With r²SCAN0, we obtain for wurtzite-derived ZnSiN2 a cell volume of 162.4 Å³, a number of formula units Z of 4 and a volume per atom of 10.15 Å³.

With DFT-PBEsol, we obtain for Cs2NiF6 (Fm-3m, No. 225) a volume of the conventional unit cell of 687.7 Å³, a number of formula units Z of 4 and a volume per atom of 19.10 Å³.

Calculations on V2PdCu (P4/mmm, No. 123) with HSEsol yield a volume of the conventional unit cell of 50.74 Å³, a number of formula units Z of 1 and a volume per atom of 12.69 Å³.

Calculations on SrAg2 (Imma, No. 74) with SevenNet-l3i5 (machine-learned potential) yield a unit-cell volume of 319.1 Å³ and a number of formula units Z of 4.